Computed values

According to r2SCAN+rVV10, CuPt-ordered InAs0.5P0.5 has a percent change of axes for 1 percent of volume (a) of 0.33 and a percent change of axes for 1 percent of volume (c) of 0.33.
At the r²SCAN level, thortveitite-type zinc pyrovanadate shows a percent change of axes for 1 percent of volume (a) of 0.99, a percent change of axes for 1 percent of volume (b) of 0.06 and a percent change of axes for 1 percent of volume (c) of 0.23.
According to r2SCAN+rVV10, ordered Mg0.25Hg0.25Cd0.5S in I-42m, No. 121 has a percent change of axes for 1 percent of volume (a) of 0.35 and a percent change of axes for 1 percent of volume (c) of 0.31.
At the r²SCAN level, Cu2LuO4 in C2/c, No. 15 shows a percent change of axes for 1 percent of volume (a) of 0.40, a percent change of axes for 1 percent of volume (b) of 0.20 and a percent change of axes for 1 percent of volume (c) of 0.36.
According to r²SCAN, GaCu2Ca2 in Immm, No. 71 has a percent change of axes for 1 percent of volume (a) of 0.22, a percent change of axes for 1 percent of volume (b) of 0.32 and a percent change of axes for 1 percent of volume (c) of 0.46.
According to r2SCAN+rVV10, PbSnTe2 in R3m has a percent change of axes for 1 percent of volume (a) of 0.25 and a percent change of axes for 1 percent of volume (c) of 0.51.
According to r²SCAN, Cu2YLaO2Te2 in P4mm, No. 99 has a percent change of axes for 1 percent of volume (a) of 0.24 and a percent change of axes for 1 percent of volume (c) of 0.52.
According to r²SCAN, La4MnOS6 in P63mc has a percent change of axes for 1 percent of volume (a) of 0.32 and a percent change of axes for 1 percent of volume (c) of 0.36.
At the r²SCAN level, tungsten(VI) oxide (WO3) in P21/c, No. 14 shows a percent change of axes for 1 percent of volume (a) of 0.17, a percent change of axes for 1 percent of volume (b) of 0.48 and a percent change of axes for 1 percent of volume (c) of 0.34.
At the r²SCAN level, SnFe3Ge in R-3m, No. 166 shows a percent change of axes for 1 percent of volume (a) of 0.29 and a percent change of axes for 1 percent of volume (c) of 0.42.
According to r²SCAN, IrCaBa3O6 in R-3c, No. 167 has a percent change of axes for 1 percent of volume (a) of 0.36 and a percent change of axes for 1 percent of volume (c) of 0.29.
According to r²SCAN, ZnSiAsP in I212121, No. 24 has a percent change of axes for 1 percent of volume (a) of 0.34, a percent change of axes for 1 percent of volume (b) of 0.34 and a percent change of axes for 1 percent of volume (c) of 0.32.